Simulation summary

hexagonal Hf₂TlC (P6₃/mmc, No. 194) by r2SCAN meta-GGA -> isochoric heat capacity C_V at T = 50 K 32.4 J/(mol K), isochoric heat capacity C_V at T = 100 K 58.4 J/(mol K), isochoric heat capacity C_V at T = 200 K 76.8 J/(mol K), isochoric heat capacity C_V at T = 298 K 86.0 J/(mol K), isochoric heat capacity C_V at T = 600 K 95.6 J/(mol K), isochoric heat capacity C_V at T = 1000 K 98.0 J/(mol K)